First-principles data

formula	symmetry	system	measured	theory	remark	result
Y4MnN5	Pmmm	-	-	r2SCAN meta-GGA	-	formation energy per atom -1.62 eV per atom
monoclinic SSeSi	#14	-	-	r²SCAN+rVV10	-	Si–S nearest-neighbor distance 2.14 Å; Si–Se nearest-neighbor distance 2.27 Å
Sc2InAlN4	C2/m	-	-	vdW-DF	-	calculated band gap 1.66 eV
UCoAl4	P-62m	neutral Al vacancy, site 3f at 0.74 0 0, Al-rich	-	r2SCAN meta-GGA	-	change in net magnetisation 0.2 μ_B
orthorhombic Ag3NbS2Se2	#35	-	-	r²SCAN+rVV10	-	Ag phonon band center 88 cm⁻¹; Nb phonon band center 217 cm⁻¹; Se phonon band center 154 cm⁻¹; S phonon band center 264 cm⁻¹
tetragonal La2NiP3Rh4	#115	-	-	r2SCAN meta-GGA	-	shear modulus 58.9 GPa; elastic modulus 157 GPa; Poisson's ratio 0.34; calculated density 8.30 g/cm^3; bulk modulus 160 GPa; universal anisotropy factor A_U 0.19
PbZrO4	I41md	at 300 K	-	r2SCAN meta-GGA	-	50% thermal conductivity accumulation frequency 65 cm⁻¹; 90% thermal conductivity accumulation frequency 169 cm⁻¹
monoclinic Cu2C2N3H2Br2	#15	-	-	r2SCAN meta-GGA	-	shear modulus 8.0 GPa; elastic modulus 22.0 GPa; Poisson's ratio 0.37; calculated density 3.69 g/cm^3; bulk modulus 26.4 GPa; universal anisotropy factor A_U 2.8
cubic In2NOY6	#225	-	-	r2SCAN meta-GGA	-	Y 4d PDOS per atom integrated over occupied states 1.9; E_F-referenced center of mass of the occupied Y 4d partial DOS -2.32 eV; In 5s PDOS per atom integrated over occupied states 1.1; E_F-referenced center of mass of the occupied In 5s partial DOS -6.15 eV; In 5p PDOS per atom integrated over occupied states 2.6; E_F-referenced center of mass of the occupied In 5p partial DOS -2.04 eV
rhombohedral CdMgSeTe	#160	-	-	DFT-LDA	-	bulk modulus B_0 50 GPa
orthorhombic GeSe8V4	#44	-	-	r2SCAN meta-GGA	-	principal component of the electric field gradient at the germanium site -0.38 ×10²¹ V/m²; EFG asymmetry parameter η at the Ge site 0.69; modulus of the germanium nuclear quadrupole coupling e²Qq/h 1.82 MHz; highest nuclear quadrupole resonance frequency of germanium 0.292 MHz
KBiGeO4	P21/m	-	-	r2SCAN meta-GGA	-	formation energy per atom -1.67 eV per atom
hexagonal K6S4Zn	#186	-	-	r²SCAN+rVV10	-	calculated E_g (direct) 2.28 eV
2H-NbTe2	P63/mmc	-	-	r²SCAN+rVV10	-	density of states at the Fermi level with spin-orbit coupling 0.56 per eV per atom
rhombohedral Al9Mg2Y	#166	-	-	r2SCAN meta-GGA	-	bulk modulus B_0 76 GPa
rhombohedral Ra2SeTe	#166	-	-	r²SCAN+rVV10	-	hole effective mass in the ab plane 0.87 m_e; hole effective mass along c 1.2 m_e
cubic calcium scandium oxide (CaSc2O4)	#227	La_Ca, in the growth that favours it most	-	r²SCAN with HSE06 band edges	further charges may be stable	charge-state +1 formation energy (E_F at the VB maximum) -4.25 eV
YB6(110) deposited on Mo3Al2C(110)	-	-	-	r²SCAN+rVV10	-	work of separation 3.58 J/m^2; minimum interfacial distance 2.11 Å; ΔΦ (YB6 relative to Mo3Al2C) 1.17 eV
ZnMnSe2	R3m	-	-	r2SCAN meta-GGA	-	average spin moment m_s per Mn site including the moments it induces 4.87 μ_B
double perovskite Ba2MoO6Zn(111) surface	-	top layer a half-occupied layer of Zn, then BaO3	-	r2SCAN meta-GGA	-	calculated E_g(surface) 2.35 eV
YCrB4-type AlB4Tm	-	-	-	r2SCAN meta-GGA	-	interband contribution to ε_2 at 3 eV 11; interband contribution to ε_2 at 5 eV 9.1
tetragonal BPd2Rh4Sn2	#139	-	-	r2SCAN meta-GGA	-	absorption cross section per unit volume of a small sphere in water from 400 to 700 nm 14 μm²/μm³; absorption cross section per unit volume of a small sphere in water from 700 to 1350 nm 2.8 μm²/μm³
monoclinic AgAuS4Y2	#6	-	-	HSE06 hybrid DFT	-	formation energy per atom -1.48 eV per atom
tetragonal zinc monoselenide (ZnSe)	#136	+1.5% biaxial strain in the (100) plane	unstrained ZnSe (phase not stated): electron mass = 0.16 m_e (4.2 K, photoluminescence)	GLLB-SC	-	average electron effective mass 0.13 m_e
monoclinic CaSe6Sr5	#12	at 600 K	-	r²SCAN+rVV10	-	cutoff frequency for 50% of the phonon heat transport in 100 nm grains 71 cm⁻¹; cutoff frequency for 90% of the phonon heat transport in 100 nm grains 116 cm⁻¹
TeS2	C2	-	-	r²SCAN+rVV10	-	dω_max/dP -7.6 cm-1/GPa; mode Grüneisen parameter of the highest-frequency phonon -0.26; lowest mode gamma of vibrations at 50 cm-1 or higher -0.3; B_0 14 GPa
monoclinic Ba3Ga2In2	#12	-	-	r2SCAN meta-GGA	-	principal component of the electric field gradient at the indium site -11.6 ×10²¹ V/m²; EFG asymmetry parameter η at the In site 1; modulus of the indium nuclear quadrupole coupling e²Qq/h 217 MHz; highest nuclear quadrupole resonance frequency of indium 33.1 MHz; principal component of the electric field gradient at the gallium site 3.61 ×10²¹ V/m²; EFG asymmetry parameter η at the Ga site 0.47
orthorhombic O15P4SiY2	#18	-	-	r2SCAN meta-GGA	-	convex hull distance ΔE_hull 11 meV per atom; cohesive energy of the solid 6.07 eV per atom; calculated density 3.02 g/cm^3
CrTiO3	P1	-	-	r²SCAN+U	-	separation of the two highest valence bands in the VBM spin channel 0.02 eV
tetragonal Nb2Ru5Ti3(110) surface	#123	4.3 Å film	-	r2SCAN meta-GGA	-	work function φ 4.36 eV
tetragonal Cu2MoO12Sr4W	#83	at 300 K	-	r2SCAN meta-GGA	-	lattice contribution to the thermal conductivity 2.3 W/m·K; k_L (no isotope scattering) 2.3 W/m·K; κ_L at 100 nm grain size 2.0 W/m·K; lattice contribution to the thermal diffusivity 0.85 mm²/s; isochoric heat capacity per unit volume 2.71 MJ/(m³ K); mode-heat-capacity-weighted average anharmonic linewidth as a percentage of frequency 4.8
KAu4In2	I4/mcm	-	-	r2SCAN meta-GGA	-	CIELAB lightness L* 80; CIE a* -2; CIE b* 3; metric chroma C*_ab 3